DFT (r2SCAN) run on Y4InGa12 (Im-3m) finished: volume of the unit cell (Z = 2) = 668.8 Å³
DFT (r2SCAN) run on SrTa4O11 (P6322) finished: volume of the unit cell = 419.8 Å³, number of atoms in the cell = 32
MACE-MPA-0 (machine-learned potential) run on Mn3Pt (P-4m2) (remark: doubtful) finished: volume of the unit cell = 53.91 Å³, number of atoms in the cell = 4
DFT (r2SCAN) run on Ba2LaF7 (Cm) finished: volume of the unit cell = 333.8 Å³, number of atoms in the cell = 20, volume per atom = 16.69 Å³